Calculated properties

When LaCu2 in I41/amd is calculated with DFT-r2SCAN, the number of electrons in occupied 5d states per La atom is 2.3, the mean energy of the filled lanthanum 5d states measured from the Fermi level is -2.26 eV, the number of electrons in occupied 4f states per La atom is 0.2, the mean energy of the filled lanthanum 4f states measured from the Fermi level is -1.93 eV, the number of electrons in occupied 3d states per Cu atom is 9.7 and the mean energy of the filled copper 3d states measured from the Fermi level is -3.25 eV.
We ran DFT-r2SCAN on Y2Pt4Ge3Si in P-4m2 and found that its number of electrons in occupied 4d states per Y atom is 2.1, its mean energy of the filled yttrium 4d states measured from the Fermi level is -2.81 eV, its number of electrons in occupied 5d states per Pt atom is 9.0, its mean energy of the filled platinum 5d states measured from the Fermi level is -4.29 eV, its number of electrons in occupied 4s states per Ge atom is 1.4 and its mean energy of the filled germanium 4s states measured from the Fermi level is -9.75 eV.
We ran DFT-r2SCAN on Ta4NiP in I422 and found that its number of electrons in occupied 5d states per Ta atom is 4.1, its mean energy of the filled tantalum 5d states measured from the Fermi level is -2.56 eV, its number of electrons in occupied 3d states per Ni atom is 8.7, its mean energy of the filled nickel 3d states measured from the Fermi level is -2.85 eV, its number of electrons in occupied 3p states per P atom is 3.6 and its mean energy of the filled phosphorus 3p states measured from the Fermi level is -5.67 eV.
When Y6Zn5Sn in Immm is calculated with DFT-r2SCAN, the number of electrons in occupied 4d states per Y atom is 2.4, the mean energy of the filled yttrium 4d states measured from the Fermi level is -1.79 eV, the number of electrons in occupied 3d states per Zn atom is 9.9, the mean energy of the filled zinc 3d states measured from the Fermi level is -7.21 eV, the number of electrons in occupied 5s states per Sn atom is 1.4 and the mean energy of the filled tin 5s states measured from the Fermi level is -7.80 eV.
We ran DFT-r2SCAN on BaPd2In2 in I4/mmm and found that its number of electrons in occupied 5p states per Ba atom is 6.0, its mean energy of the filled barium 5p states measured from the Fermi level is -13.81 eV, its number of electrons in occupied 4d states per Pd atom is 9.4, its mean energy of the filled palladium 4d states measured from the Fermi level is -2.84 eV, its number of electrons in occupied 5s states per In atom is 1.3 and its mean energy of the filled indium 5s states measured from the Fermi level is -5.66 eV.
We ran r²SCAN+rVV10 on RbZnCl3 in Cmc21 and found that its number of electrons in occupied 4p states per Rb atom is 6.0, its barycentre of the filled part of the Rb 4p band referenced to the valence band edge Ev is -8.59 eV, its number of electrons in occupied 3d states per Zn atom is 10, its barycentre of the filled part of the Zn 3d band referenced to the valence band edge Ev is -4.86 eV, its number of electrons in occupied 3p states per Cl atom is 5.7 and its barycentre of the filled part of the Cl 3p band referenced to the valence band edge Ev is -1.23 eV.
When CsLaMgSe3 in Cmcm is calculated with r²SCAN+rVV10, the number of electrons in occupied 5p states per Cs atom is 6.0, the barycentre of the filled part of the Cs 5p band referenced to the valence band edge Ev is -7.56 eV, the number of electrons in occupied 5d states per La atom is 1.8, the number of electrons in occupied 4f states per La atom is 0.2, the barycentre of the filled part of the La 4f band referenced to the valence band edge Ev is -0.64 eV and the number of electrons in occupied 4p states per Se atom is 5.0.
We ran r²SCAN+U+rVV10 on CsLiMoBr6 in C2 and found that its number of electrons in occupied 5p states per Cs atom is 6.0, its barycentre of the filled part of the Cs 5p band referenced to the valence band edge Ev is -6.99 eV, its number of electrons in occupied 4d states per Mo atom is 4.5, its barycentre of the filled part of the Mo 4d band referenced to the valence band edge Ev is -3.02 eV, its number of electrons in occupied 4p states per Br atom is 5.4 and its barycentre of the filled part of the Br 4p band referenced to the valence band edge Ev is -1.62 eV.
When La5Fe2Al3 in Cmcm is calculated with DFT-r2SCAN, the number of electrons in occupied 3p states per Al atom is 2.2 and the mean energy of the filled aluminum 3p states measured from the Fermi level is -1.59 eV.
We ran DFT-r2SCAN on Hf2CoIn in C2/m and found that its number of electrons in occupied 5d states per Hf atom is 3.0, its mean energy of the filled hafnium 5d states measured from the Fermi level is -2.18 eV, its number of electrons in occupied 3d states per Co atom is 7.9, its mean energy of the filled cobalt 3d states measured from the Fermi level is -2.07 eV, its number of electrons in occupied 5s states per In atom is 1.2 and its mean energy of the filled indium 5s states measured from the Fermi level is -5.85 eV.
When Ti4Rh2In5 in P2/m is calculated with DFT-r2SCAN, the number of electrons in occupied 5p states per In atom is 2.3 and the mean energy of the filled indium 5p states measured from the Fermi level is -3.21 eV.
We ran DFT-r2SCAN on FrCaAsO4 in P21/m and found that its number of electrons in occupied 4s states per As atom is 0.5, its barycentre of the filled part of the As 4s band referenced to the valence band edge Ev is -7.40 eV, its number of electrons in occupied 4p states per As atom is 1.2, its barycentre of the filled part of the As 4p band referenced to the valence band edge Ev is -3.78 eV, its number of electrons in occupied 2p states per O atom is 5.1 and its barycentre of the filled part of the O 2p band referenced to the valence band edge Ev is -1.59 eV.
We ran DFT-r2SCAN on Fe5Co6Ga in Immm and found that its number of electrons in occupied 4p states per Ga atom is 2.9 and its mean energy of the filled gallium 4p states measured from the Fermi level is -4.20 eV.
We ran DFT-r2SCAN on Na2Mg2WO6 in C2/m and found that its number of electrons in occupied 5d states per W atom is 3.0, its barycentre of the filled part of the W 5d band referenced to the valence band edge Ev is -4.09 eV, its number of electrons in occupied 2p states per O atom is 5.2 and its barycentre of the filled part of the O 2p band referenced to the valence band edge Ev is -1.84 eV.
We ran DFT-r2SCAN on Ba8Bi4Zr3O24 in I4/mmm and found that its number of electrons in occupied 4d states per Zr atom is 1.9, its barycentre of the filled part of the Zr 4d band referenced to the valence band edge Ev is -2.77 eV, its number of electrons in occupied 2p states per O atom is 5.1 and its barycentre of the filled part of the O 2p band referenced to the valence band edge Ev is -1.55 eV.
We ran r²SCAN+rVV10 on BiGaAl2Se6 in C2/c and found that its number of electrons in occupied 3p states per Al atom is 1.7, its number of electrons in occupied 4p states per Se atom is 4.5 and its barycentre of the filled part of the Se 4p band referenced to the valence band edge Ev is -2.35 eV.
We ran DFT-r2SCAN on europium(II) orthosilicate in P21/c and found that its number of electrons in occupied 2p states per O atom is 5.0 and its barycentre of the filled part of the O 2p band referenced to the valence band edge Ev is -6.50 eV.
When cerium tritelluride in Cmcm is calculated with r²SCAN+rVV10, the number of electrons in occupied 5d states per Ce atom is 2.1, the number of electrons in occupied 4f states per Ce atom is 1.1, the mean energy of the filled cerium 4f states measured from the Fermi level is -0.42 eV, the number of electrons in occupied 5s states per Te atom is 1.8, the mean energy of the filled tellurium 5s states measured from the Fermi level is -11.15 eV and the number of electrons in occupied 5p states per Te atom is 4.2.
We ran DFT-r2SCAN on LaAsO3 in P21/m and found that its number of electrons in occupied 5d states per La atom is 1.1, its barycentre of the filled part of the La 5d band referenced to the valence band edge Ev is -3.45 eV, its number of electrons in occupied 4f states per La atom is 0.2, its barycentre of the filled part of the La 4f band referenced to the valence band edge Ev is -2.45 eV, its number of electrons in occupied 4s states per As atom is 1.2 and its barycentre of the filled part of the As 4s band referenced to the valence band edge Ev is -7.41 eV.
When Ca10Sb4O3 in I4/mmm is calculated with DFT-r2SCAN, the number of electrons in occupied 5s states per Sb atom is 1.8, the mean energy of the filled antimony 5s states measured from the Fermi level is -10.45 eV, the number of electrons in occupied 5p states per Sb atom is 4.9, the mean energy of the filled antimony 5p states measured from the Fermi level is -3.59 eV, the number of electrons in occupied 2p states per O atom is 5.4 and the mean energy of the filled oxygen 2p states measured from the Fermi level is -6.03 eV.
We ran r²SCAN+rVV10 on CeYbCuTe3 in Cmcm and found that its number of electrons in occupied 5d states per Ce atom is 2.0, its number of electrons in occupied 4f states per Ce atom is 1.3, its barycentre of the filled part of the Ce 4f band referenced to the valence band edge Ev is -0.56 eV, its number of electrons in occupied 5d states per Yb atom is 1.6, its number of electrons in occupied 4f states per Yb atom is 13.9 and its barycentre of the filled part of the Yb 4f band referenced to the valence band edge Ev is -0.06 eV.
We ran DFT-r2SCAN on Na3NpHf2N6 in C2/m and found that its number of electrons in occupied 6d states per Np atom is 2.0, its barycentre of the filled part of the Np 6d band referenced to the valence band edge Ev is -3.47 eV, its number of electrons in occupied 5f states per Np atom is 3.7, its barycentre of the filled part of the Np 5f band referenced to the valence band edge Ev is -1.73 eV, its number of electrons in occupied 5d states per Hf atom is 2.0 and its barycentre of the filled part of the Hf 5d band referenced to the valence band edge Ev is -2.86 eV.
We ran r²SCAN+U on MnBPO4(OH)2 in P3221 and found that its number of electrons in occupied 3d states per Mn atom is 5.2, its barycentre of the filled part of the Mn 3d band referenced to the valence band edge Ev is -1.83 eV, its number of electrons in occupied 1s states per H atom is 0.3, its barycentre of the filled part of the H 1s band referenced to the valence band edge Ev is -7.57 eV, its number of electrons in occupied 2p states per B atom is 1.1 and its barycentre of the filled part of the B 2p band referenced to the valence band edge Ev is -7.26 eV.
We ran DFT-r2SCAN on B2 LuMg in Pm-3m and found that its number of electrons in occupied 5d states per Lu atom is 2.5, its mean energy of the filled lutetium 5d states measured from the Fermi level is -1.29 eV, its number of electrons in occupied 4f states per Lu atom is 14 and its mean energy of the filled lutetium 4f states measured from the Fermi level is -5.36 eV.